Formula; Space group; Theory; Result
Br2 Cl1 In1 Mg1; P4/mmm; BEEF-vdW; conventional cell volume (5 atoms) 146.4 Å³
O4 Pb2 Pt1; Pbam; DFT (r2SCAN); volume of the unit cell (28 atoms) 462.3 Å³
rhombohedral lanthanum iron oxide; R-3c; r²SCAN+U; "unit cell volume (hexagonal axes) 364.8 Å³; number of atoms in the cell 30; volume per atom 12.16 Å³"
Li1 Na1 S4 V2; P-3m1; r²SCAN+D3(BJ); volume of the conventional unit cell (8 atoms) 120.1 Å³
Cd3SeS2; Imm2; DFT (r2SCAN); "unit cell volume 317.8 Å³; number of atoms in the cell 12; volume per atom 26.49 Å³"
rock-salt BaO; Fm-3m; AFQMC; "volume of the unit cell 169.5 Å³; number of atoms in the cell 8; volume per atom 21.18 Å³"
nitratine (nitrate of soda); -; DFT-PBEsol; "conventional cell volume (hexagonal axes) 372.2 Å³; number of atoms in the cell 30"
Ag4 Ge2 Mn1 Ni1 S8; Amm2; PET-OMat-S (machine-learned potential); "conventional cell volume 692.3 Å³; number of formula units Z 2; volume per atom 21.64 Å³"
Rh5 Si3; Pbam; DFT-PBEsol; "conventional cell volume 207.9 Å³; number of formula units Z 2; volume per atom 12.99 Å³"
Ag1 Al2 Li1 Se3 Te1; Cm; BEEF-vdW; unit cell volume (Z = 2) 418.0 Å³
Y5HfRh6; Immm; DFT (r2SCAN); unit-cell volume (24 atoms) 467.3 Å³
LaOCl; R-3m; DFT (r2SCAN); "unit-cell volume (hexagonal axes) 422.6 Å³; number of atoms in the cell 18"
NaGeAs; P63mc; DFT-PBEsol; cell volume V (6 atoms) 139.9 Å³
Bi2 Sb2 Se3 Te3; R3m; r²SCAN+rVV10; "unit cell volume (hexagonal axes) 930.0 Å³; number of formula units Z 3"
Bi1 Ga1 Ir2 Nb2; I-42d; hybrid DFT (HSE06); "conventional cell volume (Z = 4) 462.9 Å³; volume per atom 19.29 Å³"
As1 O4 Ta1; Pna21; hybrid DFT (HSE06); "unit cell volume 320.4 Å³; number of atoms in the cell 24"
CoNiAu2Sn8; I4/mmm; MACE-MPA-0 (machine-learned potential); cell volume V (24 atoms) 560.7 Å³
F3 Mg2 N1 Ni1; P4/mmm; r²SCAN+rVV10; unit cell volume (7 atoms) 72.73 Å³
HfTa3Nb2C3; P3m1; DFT-PBEsol; conventional cell volume (9 atoms) 125.9 Å³
Mo1 Ta2; P-3m1; EAM (force field); "unit cell volume 102.6 Å³; number of formula units Z 2"
SrNiGe; Pnma; DFT (r2SCAN); cell volume (12 atoms) 270.5 Å³
RhCu5; R32; OFR2; "unit-cell volume (hexagonal axes, 18 atoms) 213.4 Å³; volume per atom 11.85 Å³"
C6H6Al2F2O4; P-1; HSE06+D3; "unit-cell volume (Z = 1) 210.3 Å³; volume per atom 10.51 Å³"
Al2 Mo1; P-3m1; DFT-PBEsol; "cell volume 44.59 Å³; number of atoms in the cell 3"